First-principles data

O7Ru2W (No. 14) by r2SCAN+rVV10 → atomic volume 11.4 Å^3/atom
BaCr2CuO8 (No. 2) by r2SCAN+U → atomic volume 13.3 Å^3/atom